DFT-r2SCAN gives the Hf-Pd-Zn compound HfPd6Zn5 [Cmmm, orthorhombic] an atomic volume of 15 Å³/atom. DFT-r2SCAN gives the Sc-Ir-Cu compound Sc2IrCu [Fm-3m, cubic] ((110) in-plane biaxial strain of +2.4%) an atomic volume of 17 Å³/atom.